We ran r2SCAN on In2Sc2As3F3 [C2, monoclinic] (in the Sc2In2P3F3 lattice) and found that its onset of strong absorption (10 per μm) is 1.603 eV, its reflectance at 589 nm is 37.56 %, its refractive index at 589 nm is 3.678, its extinction coefficient at 589 nm is 1.296, its refractive index at 193 nm is 1.331 and its extinction coefficient at 193 nm is 1.560.
We ran r2SCAN on Ba2NdAlO5 [P21] and found that its electron density of states mass is 0.55 m_e, its effective density of conduction states at 300 K is 1e+19 per cm³, its distance to the next conduction band is 0.33 eV, its hole mass is 11 m_e, its hole density of states mass is 12 m_e and its effective density of valence states at 300 K is 1.1e+21 per cm³.
We ran r2SCAN on ZrSc4Y [Amm2, orthorhombic] and found that its net moment is 0.00 μB/atom.
When Zn2AuNi6 [C2/m, monoclinic] is calculated with r2SCAN, the net moment is 0.28 μB/atom.
When YLiS2 [I41/amd, tetragonal] (biaxially strained by -1.6% in the (001) plane) is calculated with mBEEF, the calculated smallest direct gap is 2.837 eV.
We ran PBEsol on Hg3Mg3Se2Te4 [P3m1, trigonal] and found that its energy of formation is -0.57 eV/atom.
We ran r2SCAN on Ag2Pd7Ca3 [R-3m, rhombohedral] and found that its shear modulus is 38.0 GPa, its Young's modulus is 102 GPa, its Poisson ratio is 0.34, its density is 7.95 g/cm³, its hydrostatic bulk modulus is 106 GPa and its universal anisotropy index is 0.60.
We ran r2SCAN+rVV10 on C12H16NiS8 [P1, triclinic] and found that its field gradient Vzz (Ni) is -10.3 ×10²¹ V/m², its field gradient's asymmetry (Ni) is 0.70, its quadrupole coupling size (Ni) is 40.2 MHz and its highest NQR line (Ni) is 21.7 MHz.
When Na3Eu3Bi2Sb [P-62m] is calculated with r2SCAN+rVV10, the energy above hull is 2 meV/atom, the cohesive energy is 2.95 eV/atom, the density is 6.31 g/cm³ and the formation energy with spin-orbit coupling is -0.885 eV/atom.
We ran HSE06 + SOC on n-type conduction in InAuLi2 [F-43m, cubic] and found that its Seebeck coefficient at 600 K (doping 1e+18 per cm³) is 0 μV/K, its Seebeck coefficient at 600 K (doping 1e+19 per cm³) is 0 μV/K, its Seebeck coefficient at 600 K (doping 1e+20 per cm³) is 0 μV/K and its Seebeck coefficient at 600 K (doping 1e+21 per cm³) is 0 μV/K.
We ran r2SCAN on Ag2BaLi4 [P42/mnm, tetragonal] and found that its wavelength (dip in reflectance) is 410 nm and its reflectance (dip in reflectance) is 45 %.
When Tl2AuF8 [C2/m] is calculated with r2SCAN shifted to the HSE06 gap, the refractive index at long wavelengths is 1.82, the electronic permittivity is 3.32, the refractive index at 589 nm is 1.91, the birefringence at long wavelengths is 0.170, the birefringence at 589 nm is 0.241 and the onset of direct absorption at 1 per μm is 1.79 eV.